According to DFT (r2SCAN), AcAsS (space group Pnma) has a total magnetic moment of 0.00 μB per formula unit.
At the DFT-PBEsol level, Co3Mn3Sn2 (space group P-4m2) (remark: another spin order may be lower) shows a net magnetic moment of 12.15 μB per formula unit.
At the DFT (r2SCAN) level, Al3NbTi6 (space group P2_1/m) shows a total magnetic moment of 0.00 μB per formula unit.
At the r²SCAN+rVV10 level, Co3CrH4O8 (space group R3m) shows a total magnetic moment of 0.00 μB per formula unit.
According to AK13, MnO6WZn2 (space group P2_1/c) (remark: other calculations of this phase find no net moment) has a total spin moment of 5.00 μB per formula unit.
At the r²SCAN+rVV10 level, AuSnTh (space group P6_3mc) shows a net moment per formula unit of 0.00 μB.
According to hybrid DFT (HSE06), Li5CuN2 (space group P6/mmm) has a total magnetic moment of 0.00 μB/formula unit.
According to TPSS, CaNiO2 (space group P4/mmm) (remark: another spin order may be lower) has a magnetic moment of 0.52 μB/formula unit.
At the DFT (r2SCAN) level, BaFe7La (space group R-3m) shows a net magnetic moment per f.u. of 17.31 μ_B.
At the DFT (LDA) level, Hf2O8VW (space group Cmmm) (remark: another spin order may be lower) shows a total spin moment of 2.90 μB per formula unit.
At the DFT (r2SCAN) level, stannite-type CoCu2GeSe4 shows a magnetic moment per formula unit of 0.00 μB.
According to DFT (r2SCAN), wadeite-type HfK2O9Si3 has a magnetic moment of 0.00 μB per formula unit.
According to DFT (r2SCAN), K2MoTe2 (space group Cmce) has a total magnetic moment of 0.00 μB/formula unit.
According to rSCAN, CrRh2Sn (space group I4/mmm) has a magnetic moment of 0.00 μB per formula unit.
According to r²SCAN+U, CrF2 (space group Pbca) has a magnetic moment of 4.00 μB per formula unit.
According to hybrid DFT (HSE06), S2Te2VW (space group P-6m2) (remark: another spin order may be lower) has a magnetic moment of 1.07 μB/formula unit.
At the DFT (r2SCAN) level, VCo3 (space group P63/mmc) shows a total magnetic moment per formula unit of 1.9 μB.
According to r²SCAN+rVV10, Al2SnTe4 (space group I422) has a magnetic moment of 0.00 μB/formula unit.
According to r²SCAN+rVV10, Fe2MgNiO6 (space group R-3) has a magnetic moment of 0.00 μB per formula unit.
At the DFT-PBEsol level, CoSi2VZr (space group I-4m2) (remark: another spin order may be lower) shows a total magnetic moment per formula unit of 1.83 μB.
According to r²SCAN+U, beta-CoHO2 has a magnetic moment of 0.00 μB per formula unit.
At the r²SCAN+rVV10 level, CsN3O2Sc4 (space group R-3m) shows a magnetic moment of 0.00 μB per formula unit.
According to DFT (r2SCAN), CsTa3TeSe3S2 (space group Amm2) has a total magnetic moment of 0.00 μB per formula unit.
At the DFT (r2SCAN) level, Cs2Pb2Po(CO3)F2 (space group P3m1) shows a net magnetic moment of 0.00 μB per formula unit.
According to HSE06+D3, As2GeTe4 (space group R-3m) has a total magnetic moment per formula unit of 0.00 μB.
At the rev-vdW-DF2 level, Br6Ge2Sr (space group R3) shows a total spin moment per formula unit of 0.00 μB.
According to r²SCANh, AsFe2 (space group P4/nmm) (remark: in its own antiferromagnetic order) has a magnetic moment of 0.00 μB per formula unit.
At the DFT (r2SCAN) level, Ca3Ni2Ga9 (space group Immm) shows a total magnetic moment of 0.00 μB per formula unit.
At the DFT (r2SCAN) level, C5Hf3TiW (space group Cm) shows a magnetic moment of 0.00 μB/formula unit.
According to r²SCAN+rVV10, N2O7Ti (space group C2) has a total spin moment of 0.00 μB/formula unit.
At the DFT (r2SCAN) level, Ga2Ge3O16Zn7 (space group P2) shows a net magnetic moment of 0.00 μB/formula unit.
According to DFT (r2SCAN), Cd3Sc2Sn3 (space group P6_3/mcm) has a total spin moment of 0.00 μB/formula unit.